Simulation summary

According to r2SCAN with spin–orbit coupling, electron carriers in BaZrO3 (#140) has a thermoelectric power (TEP) at 900 K with doping of 1e+18 per cubic centimetre of -698 μV K⁻¹, a thermoelectric power (TEP) at 900 K with doping of 1e+19 per cubic centimetre of -500 μV K⁻¹, a thermoelectric power (TEP) at 900 K with doping of 1e+20 per cubic centimetre of -306 μV K⁻¹ and a thermoelectric power (TEP) at 900 K with doping of 1e+21 per cubic centimetre of -136 μV K⁻¹.
At the hybrid DFT (HSE06) level, electron carriers in half-Heusler HoPtSb shows a thermoelectric power (TEP) at 900 K with doping of 1e+18 per cubic centimetre of -204 μV K⁻¹, a thermoelectric power (TEP) at 900 K with doping of 1e+19 per cubic centimetre of -500 μV K⁻¹, a thermoelectric power (TEP) at 900 K with doping of 1e+20 per cubic centimetre of -325 μV K⁻¹ and a thermoelectric power (TEP) at 900 K with doping of 1e+21 per cubic centimetre of -152 μV K⁻¹.
At the r2SCAN with spin–orbit coupling level, electron carriers in Al2CTe (#122) (remark: The undoped crystal's own electrons and holes change the coefficient by 10 μV/K or more up to 10¹⁸ per cm³ at 900 K, and the second set's often at heavier doping and lower temperature too. Those values hang on the gap, and on giving electrons and holes the same relaxation time. r2SCAN usually makes a gap too narrow. HSE06 gives these bands a gap of 1.26 eV) shows a thermoelectric power (TEP) at 900 K with doping of 1e+18 per cubic centimetre of -480 μV K⁻¹, a thermoelectric power (TEP) at 900 K with doping of 1e+19 per cubic centimetre of -302 μV K⁻¹ and a thermoelectric power (TEP) at 900 K with doping of 1e+20 per cubic centimetre of -135 μV K⁻¹.
According to HSE06 with spin–orbit coupling, electron carriers in Ge3TeSe2 (#156) has a thermoelectric power (TEP) at 900 K with doping of 1e+18 per cubic centimetre of -169 μV K⁻¹, a thermoelectric power (TEP) at 900 K with doping of 1e+19 per cubic centimetre of -343 μV K⁻¹, a thermoelectric power (TEP) at 900 K with doping of 1e+20 per cubic centimetre of -205 μV K⁻¹ and a thermoelectric power (TEP) at 900 K with doping of 1e+21 per cubic centimetre of -103 μV K⁻¹.
At the r2SCAN with spin–orbit coupling level, hole carriers in HgBeTe2 (#8) (remark: The undoped crystal's own electrons and holes change the coefficient by 10 μV/K or more up to 10¹⁸ per cm³ at 900 K, and the second set's often at heavier doping and lower temperature too. Those values hang on the gap, and on giving electrons and holes the same relaxation time. r2SCAN usually makes a gap too narrow. HSE06 gives these bands a gap of 1.37 eV) shows a thermoelectric power (TEP) at 900 K with doping of 1e+18 per cubic centimetre of 533 μV K⁻¹, a thermoelectric power (TEP) at 900 K with doping of 1e+19 per cubic centimetre of 364 μV K⁻¹, a thermoelectric power (TEP) at 900 K with doping of 1e+20 per cubic centimetre of 195 μV K⁻¹ and a thermoelectric power (TEP) at 900 K with doping of 1e+21 per cubic centimetre of 79 μV K⁻¹.
At the r2SCAN with spin–orbit coupling level, electron carriers in NbVO5 (#62) shows a thermoelectric power (TEP) at 900 K with doping of 1e+18 per cubic centimetre of -676 μV K⁻¹, a thermoelectric power (TEP) at 900 K with doping of 1e+19 per cubic centimetre of -478 μV K⁻¹, a thermoelectric power (TEP) at 900 K with doping of 1e+20 per cubic centimetre of -285 μV K⁻¹ and a thermoelectric power (TEP) at 900 K with doping of 1e+21 per cubic centimetre of -126 μV K⁻¹.
According to HSE06 with spin–orbit coupling, electrons in KNaSO4 (P3m1) has a thermoelectric power (TEP) at 900 K with doping of 1e+18 per cubic centimetre of -560 μV K⁻¹, a thermoelectric power (TEP) at 900 K with doping of 1e+19 per cubic centimetre of -363 μV K⁻¹ and a thermoelectric power (TEP) at 900 K with doping of 1e+20 per cubic centimetre of -177 μV K⁻¹.
According to r2SCAN with spin–orbit coupling, electron carriers in Sr2Zr3O8 (#12) has a thermoelectric power (TEP) at 900 K with doping of 1e+18 per cubic centimetre of -712 μV K⁻¹, a thermoelectric power (TEP) at 900 K with doping of 1e+19 per cubic centimetre of -514 μV K⁻¹, a thermoelectric power (TEP) at 900 K with doping of 1e+20 per cubic centimetre of -319 μV K⁻¹ and a thermoelectric power (TEP) at 900 K with doping of 1e+21 per cubic centimetre of -149 μV K⁻¹.
At the HSE06 with spin–orbit coupling level, holes in BaC2 (C2/c) shows a thermoelectric power (TEP) at 900 K with doping of 1e+18 per cubic centimetre of 863 μV K⁻¹, a thermoelectric power (TEP) at 900 K with doping of 1e+19 per cubic centimetre of 665 μV K⁻¹, a thermoelectric power (TEP) at 900 K with doping of 1e+20 per cubic centimetre of 466 μV K⁻¹ and a thermoelectric power (TEP) at 900 K with doping of 1e+21 per cubic centimetre of 268 μV K⁻¹.
At the HSE06 with spin–orbit coupling level, electrons in Ca3MoO6 (R-3) shows a thermoelectric power (TEP) at 900 K with doping of 1e+18 per cubic centimetre of -795 μV K⁻¹, a thermoelectric power (TEP) at 900 K with doping of 1e+19 per cubic centimetre of -597 μV K⁻¹, a thermoelectric power (TEP) at 900 K with doping of 1e+20 per cubic centimetre of -398 μV K⁻¹ and a thermoelectric power (TEP) at 900 K with doping of 1e+21 per cubic centimetre of -202 μV K⁻¹.
At the r2SCAN with spin–orbit coupling level, electrons in La2MgPtO6 (P21/c) shows a thermoelectric power (TEP) at 900 K with doping of 1e+18 per cubic centimetre of -789 μV K⁻¹, a thermoelectric power (TEP) at 900 K with doping of 1e+19 per cubic centimetre of -590 μV K⁻¹, a thermoelectric power (TEP) at 900 K with doping of 1e+20 per cubic centimetre of -392 μV K⁻¹ and a thermoelectric power (TEP) at 900 K with doping of 1e+21 per cubic centimetre of -196 μV K⁻¹.
According to r2SCAN with spin–orbit coupling, hole carriers in Hg3Te2S (#36) (remark: The undoped crystal's own electrons and holes change the coefficient by 10 μV/K or more up to 10¹⁹ per cm³ at 300 K, up to 10²⁰ at 600 K and up to 10²⁰ at 900 K, and the second set's often at heavier doping and lower temperature too. Those values, of which some even have their sign reversed, hang on the gap, and on giving electrons and holes the same relaxation time. r2SCAN usually makes a gap too narrow) has a thermoelectric power (TEP) at 900 K with doping of 1e+18 per cubic centimetre of -70 μV K⁻¹, a thermoelectric power (TEP) at 900 K with doping of 1e+19 per cubic centimetre of -45 μV K⁻¹, a thermoelectric power (TEP) at 900 K with doping of 1e+20 per cubic centimetre of 150 μV K⁻¹ and a thermoelectric power (TEP) at 900 K with doping of 1e+21 per cubic centimetre of 96 μV K⁻¹.
At the r2SCAN with spin–orbit coupling level, electron carriers in Hf2ZrN4 (#63) (remark: The undoped crystal's own electrons and holes change the coefficient by 10 μV/K or more up to 10¹⁸ per cm³ at 300 K, up to 10¹⁹ at 600 K and up to 10²⁰ at 900 K, and the second set's often at heavier doping and lower temperature too. Those values hang on the gap, and on giving electrons and holes the same relaxation time. r2SCAN usually makes a gap too narrow. HSE06 gives these bands a gap of 0.72 eV) shows a thermoelectric power (TEP) at 900 K with doping of 1e+18 per cubic centimetre of -60 μV K⁻¹, a thermoelectric power (TEP) at 900 K with doping of 1e+19 per cubic centimetre of -96 μV K⁻¹, a thermoelectric power (TEP) at 900 K with doping of 1e+20 per cubic centimetre of -177 μV K⁻¹ and a thermoelectric power (TEP) at 900 K with doping of 1e+21 per cubic centimetre of -63 μV K⁻¹.
According to HSE06 with spin–orbit coupling, electron carriers in NaCl-type ScBi has a thermoelectric power (TEP) at 900 K with doping of 1e+18 per cubic centimetre of -14 μV K⁻¹, a thermoelectric power (TEP) at 900 K with doping of 1e+19 per cubic centimetre of -14 μV K⁻¹, a thermoelectric power (TEP) at 900 K with doping of 1e+20 per cubic centimetre of -15 μV K⁻¹ and a thermoelectric power (TEP) at 900 K with doping of 1e+21 per cubic centimetre of -17 μV K⁻¹.
According to hybrid DFT (HSE06), electrons in DyPt3B (P4mm) has a thermoelectric power (TEP) at 900 K with doping of 1e+18 per cubic centimetre of 3 μV K⁻¹, a thermoelectric power (TEP) at 900 K with doping of 1e+19 per cubic centimetre of 3 μV K⁻¹, a thermoelectric power (TEP) at 900 K with doping of 1e+20 per cubic centimetre of 2 μV K⁻¹ and a thermoelectric power (TEP) at 900 K with doping of 1e+21 per cubic centimetre of -2 μV K⁻¹.
According to r2SCAN with spin–orbit coupling, electron carriers in 1T-ZrTe2 (remark: The undoped crystal's own electrons and holes change the coefficient by 10 μV/K or more up to 10²¹ per cm³ at 300 K, up to 10²¹ at 600 K and up to 10²¹ at 900 K, and the second set's often at heavier doping and lower temperature too. Those values hang on the overlap, and on giving electrons and holes the same relaxation time. r2SCAN can close a real gap. HSE06 gives these bands no gap) has a thermoelectric power (TEP) at 900 K with doping of 1e+18 per cubic centimetre of -35 μV K⁻¹, a thermoelectric power (TEP) at 900 K with doping of 1e+19 per cubic centimetre of -35 μV K⁻¹, a thermoelectric power (TEP) at 900 K with doping of 1e+20 per cubic centimetre of -38 μV K⁻¹ and a thermoelectric power (TEP) at 900 K with doping of 1e+21 per cubic centimetre of -51 μV K⁻¹.
According to HSE06 with spin–orbit coupling, hole carriers in Ba3MgSi2O8 (#147) (remark: The holes are so heavy that they may hop rather than move in bands, which the calculation assumes) has a thermoelectric power (TEP) at 900 K with doping of 1e+18 per cubic centimetre of 834 μV K⁻¹, a thermoelectric power (TEP) at 900 K with doping of 1e+19 per cubic centimetre of 636 μV K⁻¹, a thermoelectric power (TEP) at 900 K with doping of 1e+20 per cubic centimetre of 437 μV K⁻¹ and a thermoelectric power (TEP) at 900 K with doping of 1e+21 per cubic centimetre of 242 μV K⁻¹.
At the r2SCAN with spin–orbit coupling level, electron carriers in černýite (Cu2CdSnS4) (remark: The undoped crystal's own electrons and holes change the coefficient by 10 μV/K or more up to 10¹⁸ per cm³ at 600 K and up to 10¹⁹ at 900 K, and the second set's often at heavier doping and lower temperature too. Those values hang on the gap, and on giving electrons and holes the same relaxation time. r2SCAN usually makes a gap too narrow. HSE06 gives these bands a gap of 1.07 eV) shows a thermoelectric power (TEP) at 900 K with doping of 1e+18 per cubic centimetre of -113 μV K⁻¹, a thermoelectric power (TEP) at 900 K with doping of 1e+19 per cubic centimetre of -142 μV K⁻¹ and a thermoelectric power (TEP) at 900 K with doping of 1e+20 per cubic centimetre of -89 μV K⁻¹.
According to r2SCAN with spin–orbit coupling, hole carriers in YAg3P2S8 (#15) has a thermoelectric power (TEP) at 900 K with doping of 1e+18 per cubic centimetre of 779 μV K⁻¹, a thermoelectric power (TEP) at 900 K with doping of 1e+19 per cubic centimetre of 580 μV K⁻¹, a thermoelectric power (TEP) at 900 K with doping of 1e+20 per cubic centimetre of 382 μV K⁻¹ and a thermoelectric power (TEP) at 900 K with doping of 1e+21 per cubic centimetre of 186 μV K⁻¹.
According to r2SCAN with spin–orbit coupling, electron carriers in Rb2PbCl6 (#225) has a thermoelectric power (TEP) at 900 K with doping of 1e+18 per cubic centimetre of -528 μV K⁻¹, a thermoelectric power (TEP) at 900 K with doping of 1e+19 per cubic centimetre of -332 μV K⁻¹ and a thermoelectric power (TEP) at 900 K with doping of 1e+20 per cubic centimetre of -153 μV K⁻¹.
At the r2SCAN with spin–orbit coupling level, hole carriers in La2GeI2 (#166) (remark: The undoped crystal's own electrons and holes change the coefficient by 10 μV/K or more up to 10¹⁹ per cm³ at 600 K and up to 10²⁰ at 900 K, and the second set's often at heavier doping and lower temperature too. Those values, of which some even have their sign reversed, hang on the gap, and on giving electrons and holes the same relaxation time. r2SCAN usually makes a gap too narrow. HSE06 gives these bands a gap of 0.60 eV) shows a thermoelectric power (TEP) at 900 K with doping of 1e+18 per cubic centimetre of -205 μV K⁻¹, a thermoelectric power (TEP) at 900 K with doping of 1e+19 per cubic centimetre of -132 μV K⁻¹, a thermoelectric power (TEP) at 900 K with doping of 1e+20 per cubic centimetre of 292 μV K⁻¹ and a thermoelectric power (TEP) at 900 K with doping of 1e+21 per cubic centimetre of 192 μV K⁻¹.
At the HSE06 with spin–orbit coupling level, hole carriers in orthorhombic LaRhO3 shows a thermoelectric power (TEP) at 900 K with doping of 1e+18 per cubic centimetre of 786 μV K⁻¹, a thermoelectric power (TEP) at 900 K with doping of 1e+19 per cubic centimetre of 588 μV K⁻¹, a thermoelectric power (TEP) at 900 K with doping of 1e+20 per cubic centimetre of 391 μV K⁻¹ and a thermoelectric power (TEP) at 900 K with doping of 1e+21 per cubic centimetre of 209 μV K⁻¹.
At the HSE06 with spin–orbit coupling level, electrons in ZrGeTe (P4/nmm) shows a thermoelectric power (TEP) at 900 K with doping of 1e+21 per cubic centimetre of 3 μV K⁻¹.
According to HSE06 with spin–orbit coupling, electron carriers in α-Zn3(PO4)2 has a thermoelectric power (TEP) at 900 K with doping of 1e+18 per cubic centimetre of -536 μV K⁻¹, a thermoelectric power (TEP) at 900 K with doping of 1e+19 per cubic centimetre of -339 μV K⁻¹ and a thermoelectric power (TEP) at 900 K with doping of 1e+20 per cubic centimetre of -157 μV K⁻¹.